* LaRhZnSi2 in I-4m2: DFT-r2SCAN calculated band gap 0.00 eV
* Ti6AlSb2 in P-62m: DFT-r2SCAN unscreened plasma energy of free electrons 1.47 eV, least unscreened plasma energy over polarisations 1.08 eV, lowest plasmon 17.27 eV, sunlight absorbed by an opaque piece 45 %, daylight through a 10 nm film 28 %, width of hyperbolic range 0.00 eV
* K4Sr28Pb11Bi28 in P23: r2SCAN+rVV10 volume 39.2 Å³ per atom
* CeFe3(BO3)4 in R32: r2SCAN+U energy above hull 11 meV/atom, density 4.40 g/cm³
* HfSiOTe3 in Cmmm: DFT-r2SCAN static permittivity 19.3
* lithium orthotitanate (Li4TiO4) in Cmcm, conduction electrons: HSE06 + spin-orbit coupling (remark: The electrons are so heavy that they may hop rather than move in bands, which the calculation assumes) highest power factor over relaxation time (300 K) 10 ×10¹⁰ W/(m K² s), highest power factor over relaxation time (600 K) 12 ×10¹⁰ W/(m K² s), highest power factor over relaxation time (900 K) 12 ×10¹⁰ W/(m K² s)
* SrPbCu4O6 in C2/m, -3% uniaxial deformation along [100]: SevenNet-0 (machine-learned potential) volume 13.7 Å³ per atom
* Sc2WRu5B2 in P4/mbm, 99Ru Mössbauer spectrum: DFT-r2SCAN mean isomer shift against Ru metal -0.12 mm/s
* CaCu2Ga5 in Immm: DFT-r2SCAN width of hyperbolic range 0.00 eV, mean interband ε2 from 800 to 2500 nm 41
* Mg2Ga2Se4S in P-3m1: r2SCAN+rVV10 volume 22.5 Å³ per atom
* TaMnP(100) in Pnma, terminated by a half layer of Ta, with Ta beneath: DFT-r2SCAN work function 4.02 eV
* MgGeP2 in I-42d: DFT-r2SCAN largest Pockels coefficient 3.54 pm/V, largest n3r 86.1 pm/V, largest n3r over the permittivity along the field 8.12 pm/V
* LuGaAl2Se6 in R3m: MACE-MPA-0+D3(BJ) (machine-learned potential) volume 24.0 Å³ per atom
* Sn2NbS3Se3 in P3m1, pressurized to 2 GPa: DFT (LDA) density of states within about 0.2 eV of the Fermi level 0.288 states/eV per atom
* V4Pd in Fmmm, pressurized to 4 GPa: DFT-PBEsol density of states within about 0.2 eV of the Fermi level 1.199 states/eV per atom
* ScNb2Al4 in I4/mmm: DFT-r2SCAN elastic constant (C11) 211 GPa, elastic constant (C12) 95.8 GPa, elastic constant (C13) 69.8 GPa, elastic constant (C33) 221 GPa, elastic constant (C44) 87.0 GPa, elastic constant (C66) 121 GPa
* TiV3 in P4/mmm, on the lattice of TiNb3: DFT-PBEsol net moment 0.40 μB per atom
* W2MoSe6 in P-6m2: r2SCAN+rVV10 electrons per atom (filled shells, W 5d) 5.0, band centre from the valence band top (filled shells, W 5d) -3.11 eV, electrons per atom (filled shells, Mo 4d) 5.2, band centre from the valence band top (filled shells, Mo 4d) -3.01 eV, electrons per atom (filled shells, Se 4p) 4.2, band centre from the valence band top (filled shells, Se 4p) -3.61 eV
* BaInF6 in P2/c: DFT-r2SCAN energy above hull 91 meV/atom, cohesive energy 4.15 eV/atom, density 4.95 g/cm³
* Te4O9 in R-3: r2SCAN+rVV10 energy above hull 0.0 meV/atom, cohesive energy 3.84 eV/atom, density 5.98 g/cm³, formation energy with spin-orbit coupling -1.078 eV/atom [measured: density = 5.9 g/cm³ (single crystal)]
* calcium molybdenum oxide (CaMoO4) in I41/amd, hole-type charge carriers: r2SCAN + spin-orbit coupling (remark: The holes are so heavy that they may hop rather than move in bands, which the calculation assumes) highest power factor over relaxation time (300 K) 20 ×10¹⁰ W/(m K² s), highest power factor over relaxation time (600 K) 34 ×10¹⁰ W/(m K² s), highest power factor over relaxation time (900 K) 38 ×10¹⁰ W/(m K² s)
* half-Heusler LiCdSb: r2SCAN+rVV10 energy of formation -0.45 eV per atom
* ordered Si0.5Sn0.5(100) in Pmna, H-passivated thin film, t = 4.2 Å: SevenNet-l3i5 (machine-learned potential) surface energy relative to the bulk and H2 molecules 0.445 J/m²
* TaNb2Mn3(100) in P4/mmm, TaNb2-terminated, with 3 Mn beneath: DFT-r2SCAN work function 4.39 eV
* Ca3Fe2Si3O12 in Ia-3d: HSE06+D3 (remark: in its own antiferromagnetic order) net moment 0.00 μB per atom
* NaPdPS4 in I4/mcm: DFT-r2SCAN bulk over shear modulus 1.76, longitudinal sound speed 3.79 km/s, transverse sound speed 2.15 km/s, mean sound speed 2.39 km/s, Debye temperature 248 K, minimum lattice thermal conductivity 0.54 W/(m K)
* melt-quenched amorphous 51.7Ta2O5·20.7Al2O3·27.6GeO2: r2SCAN+rVV10 (remark: a learned potential made the glass; this method failed its lab check; its conductivities tend to be low) Allen-Feldman thermal conductivity (600 K) 0.839 W/(m K)
* GaAlN2 in P3m1: DFT-r2SCAN band edge's slope at 300 K (valence edge at a fixed lattice) 0.18 meV/K, band edge's zero point shift (valence edge at a fixed lattice) 146 meV, band edge's shift at 300 K (valence edge at a fixed lattice) 178 meV
* InAlSn in P63/mmc: DFT-r2SCAN energy of formation 0.19 eV per atom
* tricobalt boride (Co3B) in Pnma: DFT-r2SCAN density 8.44 g/cm³, cohesive energy 5.17 eV/atom, states at Fermi level 0.78 per eV per atom [measured: density = 8.13 g/cm³ (orthorhombic, theoretical density)]
* LaNi3Cu2 in P6/mmm, (0001)-plane biaxial strain: +2.4%, cell clamped out of plane: DFT-PBEsol density of states within about 0.2 eV of the Fermi level 0.602 states/eV per atom, energy relative to the unstrained cell 15.31 meV/atom, mean in-plane stress, positive in tension 6.806 GPa
* CaScAgAu in P4mm: DFT-r2SCAN bulk modulus 66 GPa